[r²SCAN] tetragonal Ti6Fe2Co3Ir (space group I4mm, #107), (110)-plane biaxial strain: -4.5% (remark: doubtful): energy relative to the unstrained cell = 56.10 meV/atom, mean in-plane stress, positive in tension = -14.76 GPa
[r²SCAN+U] monoclinic MgMn2MoO6 (space group P21, #4): magnetic moment = 0.00 μB per atom
[r²SCAN] rhombohedral Sc4Pt2AgAu (space group R-3m, #166): calculated band gap = 0.00 eV
[r²SCAN] monoclinic Sc3Te2Se (space group C2/m, #12): plasma frequency = 1.89 eV, rms Fermi velocity = 2.81 ×10⁵ m/s, resistivity times mean free path = 44.4 ×10⁻¹⁶ Ω m², lowest plasma frequency = 1.40 eV, highest plasma frequency = 2.26 eV, resistivity times mean free path along best axis = 32.6 ×10⁻¹⁶ Ω m²
[PBEsol] α-elemental tin (space group Fd-3m, #227), (110) in-plane biaxial strain of +1%, no out-of-plane cell relaxation: density of states within about 0.2 eV of the Fermi level = 0.081 states/eV per atom, energy relative to the unstrained cell = 2.047 meV/atom, mean in-plane stress, positive in tension = 0.923 GPa
[GW (G0W0 from r²SCAN)] trigonal ScBN2 (space group P3m1, #156): calculated band gap = 3.03 eV
[r²SCAN and HSE06] perovskite potassium trifluorocuprate(II) (space group I4/mcm, #140): static dielectric constant = 6.6
[r²SCAN] orthorhombic Pt2ZnAl3 (space group Pmc21, #26): unscreened plasma energy of free electrons = 5.26 eV, least unscreened plasma energy over polarisations = 4.22 eV, lowest plasmon = 19.09 eV, sunlight absorbed by an opaque piece = 45 %, daylight through a 10 nm film = 30 %, width of hyperbolic range = 0.00 eV
[HSE06] monoclinic Ca2Bi2O5 (space group P21/c, #14), point defect Vac_{O}, site multiplicity 4, Wyckoff letter e, coordinates 0.31 0.68 0.94 (remark: further charges may be stable; By its imaginary polar vibration the perfect crystal would distort at 0 K, and these numbers are for the undistorted form): transition level above valence band (+2/0) = 1.97 eV, transition level below conduction band (+2/0) = 0.92 eV
[r²SCAN+rVV10] tetragonal La8SnAs5 (space group I-4, #82): electrons per atom (filled shells, La 5d) = 2.1, electrons per atom (filled shells, La 4f) = 0.2, band centre from the Fermi level (filled shells, La 4f) = -1.78 eV, electrons per atom (filled shells, Sn 5s) = 1.3, band centre from the Fermi level (filled shells, Sn 5s) = -7.09 eV, electrons per atom (filled shells, Sn 5p) = 2.9
[r²SCAN+rVV10] triclinic MnCl3F4 (space group P-1, #2): field gradient Vzz (Mn) = 2.23 ×10²¹ V/m², field gradient's asymmetry (Mn) = 0.48, quadrupole coupling size (Mn) = 17.8 MHz, highest NQR line (Mn) = 5.12 MHz
[r²SCAN+U] tetragonal Ce2O2IBr (space group P4mm, #99): magnetic moment = 0.33 μB per atom
[HSE06+D3] AgC6F5 (space group Cmcm), +2.25% shear strain between [001] and [100]: calculated band gap = 4.14 eV
[r²SCAN] tetragonal BaPd8P4 (space group I4/m, #87): field gradient Vzz (Ba) = 8.16 ×10²¹ V/m², field gradient's asymmetry (Ba) = 0.00, quadrupole coupling size (Ba) = 46.6 MHz, highest NQR line (Ba) = 23.3 MHz, field gradient Vzz (P) = -2.75 ×10²¹ V/m², field gradient's asymmetry (P) = 0.33
[r²SCAN+rVV10] triclinic C24H34N4O6 (space group P-1, #2): energy above hull = 119 meV/atom, cohesive energy = 4.72 eV/atom, density = 1.42 g/cm³
[r²SCAN] Zr3Fe8Sn (space group R3m) (remark: metallic, and in good metals electrons carry most of the heat): bulk over shear modulus = 1.84, longitudinal sound speed = 5.66 km/s, transverse sound speed = 3.18 km/s, mean sound speed = 3.53 km/s, Debye temperature = 429 K, minimum lattice thermal conductivity = 1.1 W/(m K)
[r²SCAN+rVV10 with HSE06 band edges] Rb2GeS3 (space group C2/m), F on S's site, site 4i at 0.39 0 0.59: emission width at 300 K (hole capture at charge -1) = 0.58 eV
[r²SCAN+rVV10] LiLaSe2 (space group R-3m): distance to the next valence band = 0.24 eV
[DD-r²SCANH] alpha-GeTe (space group R3m), +0.5% biaxial strain in the (0001) plane: calculated smallest direct gap = 0.953 eV
[r²SCAN] LaWMoSi2C (space group Pmmm): plasma frequency = 3.86 eV, rms Fermi velocity = 4.93 ×10⁵ m/s, resistivity times mean free path = 16.9 ×10⁻¹⁶ Ω m², lowest plasma frequency = 3.25 eV, highest plasma frequency = 4.15 eV, resistivity times mean free path along best axis = 15.1 ×10⁻¹⁶ Ω m²
[GW (G0W0 from HSE06)] tetragonal SiTe2 (silicon ditelluride) (space group I-42d, #122): calculated band gap = 2.14 eV
[r²SCAN+rVV10] monoclinic LaNi2B2 (space group C2/c, #15): density of states within about 0.2 eV of the Fermi level = 0.476 states/eV per atom
[optB88-vdW] B2 ruthenium monoaluminide (space group Pm-3m, #221), +4.5% shear deformation between [001] and [110]: lowest optical phonon at the zone centre (negative if imaginary) = 264.0 cm⁻¹
[r²SCAN+rVV10] cubic Li3MgPt4Te4 (space group P-43m, #215): magnetic moment = 0.00 μB per atom